Calculated properties

r2SCAN+U run on hexagonal Cs3F9Fe2 [P63/mmc] finished: largest spin moment within a sphere = 3.99 μB, best other order less best altermagnet = -2.7 meV per magnetic atom